r²SCAN run on intermetallic Li3Ir4Ga8 [Pm-3m, no. 221] finished: total magnetic moment per formula unit = 0.00 μB
GGA-PBEsol run on RbNaCuBr4 (rubidium sodium copper bromide) [I-4m2, no. 119] finished: total magnetic moment per formula unit = 0.35 μB
r2SCAN+rVV10 run on germanium monoselenide (GeSe) [Cmc21, no. 36] finished: total magnetic moment per formula unit = 0.00 μB
r²SCAN run on chalcopyrite magnesium germanium diphosphide finished: total magnetic moment per formula unit = 0.00 μB
r²SCAN run on Sr16Al24O48Se3S [F-43m, no. 216] finished: total magnetic moment per formula unit = 0.00 μB
r2SCAN+rVV10 run on Y7FeI12 (yttrium iron iodide) [R-3, no. 148] finished: total magnetic moment per formula unit = 1.0 μB
PBE+U run on V2Fe2Al2O9 (vanadium iron aluminum oxide) [P2, no. 3] finished: total magnetic moment per formula unit = 0.00 μB
r²SCAN run on GdYN2 (gadolinium yttrium nitride) [P-6m2, no. 187] (remark: another spin order may be lower) finished: total magnetic moment per formula unit = 7.0 μB
HSE run on Cs2CuSbSe4 [I-4, no. 82] finished: total magnetic moment per formula unit = 0.00 μB
r2SCAN+rVV10 run on Sc3MgPtP5 (scandium magnesium platinum phosphide) [Cmcm, no. 63] finished: total magnetic moment per formula unit = 0.00 μB
sX-LDA run on SmRhO3 (samarium rhodium oxide) [Pnma, no. 62] (remark: other calculations of this phase find no net moment) finished: total magnetic moment per formula unit = 5.0 μB
r²SCAN run on Ni2Sc2O7 (nickel scandium oxide) [Fd-3m, no. 227] finished: total magnetic moment per formula unit = 0.00 μB
DFT-LDA run on V3B2 (vanadium boride) [P4/mbm, no. 127] finished: total magnetic moment per formula unit = 0.00 μB
revPBE+D3 run on Cr23C6 [Fm-3m] finished: total magnetic moment per formula unit = 0.00 μB
r²SCAN run on intermetallic LiSc3Al2 [P-3m1, no. 164] finished: total magnetic moment per formula unit = 0.00 μB
HISS run on LaYMo2O8 [I-4m2] (remark: another spin order may be lower) finished: total magnetic moment per formula unit = 2.00 μB
r2SCAN+rVV10 run on MgVI4 (magnesium vanadium iodide) [R-3m, no. 166] finished: total magnetic moment per formula unit = 3.0 μB
r2SCANh run on KLiLu2O4 [Amm2] finished: total magnetic moment per formula unit = 0.00 μB
r²SCAN run on CuMgO2 [C2] finished: total magnetic moment per formula unit = 0.00 μB
BLYP run on Co2CrSi (cobalt chromium silicide) [Fm-3m, no. 225] finished: total magnetic moment per formula unit = 4.0 μB
GGA-PBE run on LaYCo8B2 [P6/mmm] finished: total magnetic moment per formula unit = 7.09 μB
r2SCAN+rVV10 run on Gd3Al4Si2O4N7 [P4bm] (remark: the magnetic order is undecided) finished: total magnetic moment per formula unit = 0.00 μB
GGA-PBE run on LiCaF3 [R-3c] finished: total magnetic moment per formula unit = 0.00 μB
HSE run on CuPt-ordered InGaP2 finished: total magnetic moment per formula unit = 0.00 μB